First-principles data

Compound  Symmetry  lab value  Method  Result
Co2Sr3O6  Imm2  -  r²SCAN+U  density 5.29 g/cm3; energy above the lowest-energy combination of other phases 13 meV atom⁻¹
PdHgS2  P21/c  -  r²SCAN+rVV10  density 7.58 g/cm3; energy above the lowest-energy combination of other phases 8 meV atom⁻¹; atomization energy per atom 3.18 eV atom⁻¹
CuNb2C  P63/mmc  -  PBEsol  density 7.93 g/cm3; N(EF) 0.74 per eV per atom
NbCoGe  Pnma  -  PBE  density 8.74 g/cm3; energy above the lowest-energy combination of other phases 51 meV atom⁻¹; atomization energy per atom 5.72 eV atom⁻¹; N(EF) 0.31 per eV per atom
palladium monoselenide  R-3m  PdSe (P42/m): density = 7.8 g/cm³  r²SCAN+rVV10  density 7.55 g/cm3; atomization energy per atom 3.77 eV atom⁻¹; N(EF) 0.595 per eV per atom
BiY2O3Br3  Pmmn  -  r²SCAN+rVV10  density 6.04 g/cm3; energy above the lowest-energy combination of other phases -11 meV atom⁻¹; atomization energy per atom 5.31 eV atom⁻¹
GaCuI4  Pban  -  vdW-DF-cx  density 5.18 g/cm3; energy above the lowest-energy combination of other phases -21 meV atom⁻¹
ditellurium bromide  C2/m  Te2Br (Pnma): density = 5.61 g/cm³ (single crystal, observed density, direct density measurement)  r²SCAN+rVV10  density 5.39 g/cm3; energy above the lowest-energy combination of other phases 23 meV atom⁻¹; atomization energy per atom 2.32 eV atom⁻¹
RhP3  R-3c  RhP3 (skutterudite, Im-3): density = 5.05 g/cm³ (298 K, X-ray density)  r2SCAN  density 5.47 g/cm3; N(EF) 0.34 per eV per atom
Sm8Ag31In9  R3m  -  r2SCAN  density 9.44 g/cm3; energy above the lowest-energy combination of other phases 28 meV atom⁻¹; N(EF) 0.26 per eV per atom
PtNa4Cs  I4/mcm  -  r2SCAN  density 2.89 g/cm3; energy above the lowest-energy combination of other phases 78 meV atom⁻¹; atomization energy per atom 1.81 eV atom⁻¹; N(EF) 0.44 per eV per atom
Cd4Cs3As4  Pmm2  -  r2SCAN  density 5.22 g/cm3; energy above the lowest-energy combination of other phases 65 meV atom⁻¹; atomization energy per atom 2.05 eV atom⁻¹; N(EF) 0.34 per eV per atom
PtYAs  P63/mmc  -  r²SCAN+rVV10  density 9.96 g/cm3; energy above the lowest-energy combination of other phases -21 meV atom⁻¹; atomization energy per atom 5.89 eV atom⁻¹; N(EF) 0.22 per eV per atom
NbK2O3F  I4mm  -  PBEsol  density 3.72 g/cm3
Zn5Au4Ir  P4/mmm  -  r2SCAN  density 14.30 g/cm3; energy above the lowest-energy combination of other phases 3 meV atom⁻¹; atomization energy per atom 3.04 eV atom⁻¹; N(EF) 0.24 per eV per atom
V2Cu3Li3Se8  R3m  -  r2SCAN  density 4.00 g/cm3; energy above the lowest-energy combination of other phases 18 meV atom⁻¹; atomization energy per atom 3.71 eV atom⁻¹
Rh4Mg2H11  I4/mmm  -  r2SCAN  density 5.16 g/cm3; atomization energy per atom 3.13 eV atom⁻¹; N(EF) 0.23 per eV per atom
ordered In0.5Al0.5Te  Pmn21  -  r²SCAN+rVV10  density 5.43 g/cm3; energy above the lowest-energy combination of other phases 88 meV atom⁻¹; atomization energy per atom 3.21 eV atom⁻¹
Na2Sb  P-62m  -  r2SCAN  density 3.46 g/cm3; energy above the lowest-energy combination of other phases 28 meV atom⁻¹; atomization energy per atom 2.07 eV atom⁻¹; N(EF) 0.28 per eV per atom
Ho2B3F15  C2  -  HSE06  density 4.01 g/cm3; energy above the lowest-energy combination of other phases 48 meV atom⁻¹
Ga2NiLi  Fm-3m  -  PBE  density 6.56 g/cm3; energy above the lowest-energy combination of other phases -8 meV atom⁻¹; atomization energy per atom 3.28 eV atom⁻¹; N(EF) 0.26 per eV per atom
chromium antimonate  I41md  -  PBE  density 5.90 g/cm3; energy above the lowest-energy combination of other phases -3 meV atom⁻¹; atomization energy per atom 4.83 eV atom⁻¹; N(EF) 0.03 per eV per atom
vanadium antimonate  P1  VSbO4 (P42/mnm): density = 5980 kg/m³, or 5.98 g/cm³  r²SCAN+rVV10  density 5.68 g/cm3; energy above the lowest-energy combination of other phases 67 meV atom⁻¹; atomization energy per atom 5.26 eV atom⁻¹
Li2HCl  R-3m  -  r2SCAN  density 1.59 g/cm3; energy above the lowest-energy combination of other phases 99 meV atom⁻¹; atomization energy per atom 2.87 eV atom⁻¹
Ni2KS3  R-3m  -  r2SCAN  density 3.00 g/cm3; energy above the lowest-energy combination of other phases 46 meV atom⁻¹; atomization energy per atom 3.88 eV atom⁻¹
KAlS2  R-3m  -  r2SCAN  density 2.64 g/cm3; energy above the lowest-energy combination of other phases 168 meV atom⁻¹; atomization energy per atom 3.95 eV atom⁻¹
ZnLi2F4  P4122  -  r2SCAN  density 3.59 g/cm3; energy above the lowest-energy combination of other phases 7 meV atom⁻¹; atomization energy per atom 4.08 eV atom⁻¹
OsTiGe  Ima2  -  r2SCAN  density 11.49 g/cm3; energy above the lowest-energy combination of other phases -39 meV atom⁻¹; atomization energy per atom 6.14 eV atom⁻¹; N(EF) 0.27 per eV per atom
magnesium thioaluminate  Pc  -  r2SCAN  density 2.20 g/cm3; energy above the lowest-energy combination of other phases 7 meV atom⁻¹; atomization energy per atom 4.35 eV atom⁻¹
Pb2Rb2S3  C2/m  -  PBE  density 4.31 g/cm3; atomization energy per atom 3.12 eV atom⁻¹
aluminum chloride oxide  Pmmn  density = 2.6 g/cm³ (powder, X-ray density, X-ray diffraction)  vdW-DF-cx  density 2.86 g/cm3; energy above the lowest-energy combination of other phases 6 meV atom⁻¹
PSeBr  P21/c  -  r²SCAN+D4  density 3.69 g/cm3; energy above the lowest-energy combination of other phases 20 meV atom⁻¹